Simulation summary

- polydymite (Ni3S4): revPBE unit-cell volume 864.6 Å³, number of atoms in the cell 56
- tetragonal Au4Cd3Zn (space group No. 123): r²SCAN unit cell volume 144.2 Å³, number of formula units Z 1
- tetragonal Ti2Pt2Ni2InAl (space group No. 115): OFR2 conventional cell volume 115.9 Å³, number of formula units Z 1, volume per atom 14.49 Å³
- tetragonal Y2CoPtB (space group No. 123): MS-PBEl conventional cell volume 92.49 Å³, number of atoms in the cell 5
- trigonal CrTaNb4N6 (space group No. 156): MACE-MPA-0 (machine-learned potential) unit cell volume 127.8 Å³, number of formula units Z 1
- hexagonal NpI3 (space group No. 176): HISS unit cell volume (Z = 2) 309.9 Å³
- rhombohedral Ca2SeTe (space group No. 160): PBEsol cell volume V (hexagonal axes) 460.5 Å³, number of formula units Z 3
- LiBeB4N5 (space group Pbcm): r2SCAN+rVV10 unit cell volume (Z = 4) 396.4 Å³, volume per atom 9.010 Å³
- Ca32Ti7TaN32 (space group P1): r2SCANh cell volume 1133 Å³, number of formula units Z 1
- BaMgTe2 (space group R3m): PBEsol unit cell volume (hexagonal axes) 393.8 Å³, number of atoms in the cell 12
- tetragonal La2ON (space group No. 123): r²SCAN conventional cell volume 71.16 Å³, number of atoms in the cell 4
- monoclinic ScGaAl2N4 (space group No. 6): MACE-MPA-0 (machine-learned potential) conventional cell volume (8 atoms) 94.62 Å³
- Cs2SrSiS4 (space group I-42m): r²SCAN unit cell volume (16 atoms) 501.9 Å³
- C15 ZrV2 (space group Fd-3m): PET-OMat-S (machine-learned potential) unit cell volume 396.8 Å³, number of formula units Z 8
- orthorhombic HgCl2 (space group No. 62): BLYP (remark: it relaxed far from the starting structure) unit cell volume 766.6 Å³, number of formula units Z 4
- cubic HgAl2O4 (space group No. 227): HSEsol conventional cell volume (Z = 8) 589.7 Å³
- rhombohedral CaCu3As2 (space group No. 166): HSE06+D3 unit cell volume (hexagonal axes) 302.0 Å³, number of atoms in the cell 18, volume per atom 16.78 Å³
- monoclinic NaLiGeO3 (space group No. 8): r²SCAN conventional cell volume 300.0 Å³, number of formula units Z 4, volume per atom 12.50 Å³
- AlB2-type YSi2: r²SCAN volume of the unit cell 57.33 Å³, number of atoms in the cell 3
- K4MnTe2Cl2 (space group P42/mmc): r2SCAN+rVV10 volume of the conventional unit cell (18 atoms) 600.1 Å³, volume per atom 33.34 Å³
- HfZr3Pd6Ag2 (space group I4mm): HSEsol cell volume 407.4 Å³, number of formula units Z 2
- NaLiNbSe2 (space group P3m1): PET-OMat-S (machine-learned potential) conventional cell volume (Z = 1) 112.3 Å³, volume per atom 22.46 Å³
- orthorhombic Cu4In4Se7S (space group No. 44): r²SCAN cell volume V 772.4 Å³, number of formula units Z 2, volume per atom 24.14 Å³
- Ba2Fe4Cr2O11 (space group R-3c): r2SCAN+U unit cell volume (hexagonal axes, 114 atoms) 1609 Å³